## tetragonal Na2Th2Ir5Si5 in #123
r2SCAN+rVV10 results
volume of the unit cell (Z = 4): 1068 Å³

## trigonal lanthanum aluminium oxide in #156
PBE+D3(BJ) results
volume of the unit cell (5 atoms): 66.19 Å³

## triclinic titanium(IV) fluoride in #1
r2SCAN+U+rVV10 results
volume of the unit cell: 561.2 Å³
number of formula units Z: 8
volume per atom: 14.03 Å³

## cubic Rh2CuGe in #225
DFT-r2SCAN results
volume of the unit cell: 208.8 Å³
number of atoms in the cell: 16
volume per atom: 13.05 Å³

## 1T-VSeS in #156
r2SCAN+rVV10 results
volume of the unit cell: 55.59 Å³
number of atoms in the cell: 3
volume per atom: 18.53 Å³

## orthorhombic PtRhCuAl3 in #25
vdW-DF-cx results
volume of the unit cell (Z = 1): 96.99 Å³

## tetragonal Li3Pd2 in #139
r2SCAN+D4 results
volume of the unit cell: 133.6 Å³
number of atoms in the cell: 10

## α-dilithium oxide
DFT-PBEsol results
volume of the unit cell: 96.06 Å³
number of formula units Z: 4

## tetragonal Al2Se5 in #87
AM05 results
volume of the unit cell: 342.2 Å³
number of formula units Z: 2

## triclinic Cd3Fe5Ga4S16 in #1
DFT-r2SCAN results
volume of the unit cell (28 atoms): 622.4 Å³

## orthorhombic Sc4O3N2 in #63
DFT-r2SCAN results
volume of the unit cell (36 atoms): 405.4 Å³

## cubic Ta4C3O in #221
TM results
volume of the unit cell (8 atoms): 87.97 Å³

## tetragonal TiIn in #123
DFT-r2SCAN results
volume of the unit cell: 38.74 Å³
number of atoms in the cell: 2

## tetragonal LiAg3 in #139
DFT-PBEsol results
volume of the unit cell: 128.2 Å³
number of formula units Z: 2

## Al5InAs6 in P31m
GFN1-xTB (tight binding) results
volume of the unit cell: 267.1 Å³
number of atoms in the cell: 12

## tetragonal TaNi9Sn2 in #123
DFT-r2SCAN results
volume of the unit cell (12 atoms): 148.3 Å³
volume per atom: 12.36 Å³

## trigonal CdSiTe3 in #162
r2SCAN+D3 results
volume of the unit cell: 295.1 Å³
number of formula units Z: 2

## ZrSnO4 in Pnc2
DFT-r2SCAN results
volume of the unit cell: 146.6 Å³
number of formula units Z: 2

## hexagonal MgNiB in #180
DFT-PBE results
volume of the unit cell (Z = 6): 203.6 Å³

## rhombohedral Zr2AlC in #166
DFT (LDA) results
volume of the unit cell (hexagonal axes): 197.7 Å³
number of formula units Z: 3

## orthorhombic Zr4AgAl3 in #47
DFT-r2SCAN results
volume of the unit cell: 155.3 Å³
number of formula units Z: 1
volume per atom: 19.42 Å³

## monoclinic ScSnSbS5 in #12
r2SCAN+rVV10 results
volume of the unit cell (Z = 4): 752.3 Å³

## tetragonal Rh4Ni in #87
HSE03 results
volume of the unit cell: 129.9 Å³
number of formula units Z: 2

## SrAl2PtPb in Fmm2
DFT-HSE06 results
volume of the unit cell: 457.8 Å³
number of atoms in the cell: 20
volume per atom: 22.89 Å³